When the 119Sn Mössbauer spectrum of Ca8Ag2Sn in C2/m is calculated with r2SCAN, the isomer shift against CaSnO3 or SnO2 (Sn) is 1.89 mm/s, the quadrupole splitting (Sn) is -0.80 mm/s, the field gradient Vzz (Sn) is 9.25 ×10²¹ V/m² and the field gradient's asymmetry (Sn) is 0.49.
When S vacancy in HoCuS2 in Pnma (site 4c at 0.3 0.25 0.26, in the growth that favours it most) is calculated with r²SCAN with HSE06 band edges (remark: further charges may be stable), the formation energy with Fermi level in mid gap is 3.29 eV.
When SrGeO2 in P-1 is calculated with r2SCAN, the net moment is 0.00 μB per atom.
We ran r2SCAN on TiNi6Ge in P4/mmm and found that its nearest neighbours (Ni–Ge) is 2.51 Å, its nearest neighbours (Ni–Ni) is 2.51 Å and its nearest neighbours (Ti–Ni) is 2.51 Å.